Calculated properties

formula	symmetry	method	lowest optical phonon at the zone centre (negative if imaginary) [cm⁻¹]
In5Ga2Sb7	No. 160	SG4	18.95